Computed values

When Ba2HfTcO6 (Fm-3m, cubic) is calculated with r2SCAN, the energy above hull is 0.0 meV/atom, the cohesive energy is 6.41 eV/atom, the density is 7.76 g/cm³ and the formation energy with spin-orbit coupling is -3.035 eV/atom.